[DFT-r2SCAN] ZrScCSe (P63mc) (remark: metallic, and in good metals electrons carry most of the heat): bulk/shear modulus ratio = 1.37, compressional wave velocity = 6.95 km/s, transverse speed of sound = 4.23 km/s, mean sound speed = 4.67 km/s, Θ_D = 547 K, lower limit of lattice thermal conductivity = 1.3 W m⁻¹ K⁻¹